Calculated properties

Calculations on a Sn vacancy (V_Sn) in SnIn2O5 (space group No. 63) with r2SCAN with HSE06 band edges yield a trap level Et − Ev (0/+) of 1.11 eV, a donor ionization energy (0/+) of 1.81 eV, an acceptor ionization energy (-/0) of 1.50 eV and a trap depth Ec − Et (-/0) of 1.43 eV. Calculations on Ta2O3Cl3 (space group No. 47) with HSE06 yield a magnetic moment per atom of 0.0 μB per atom.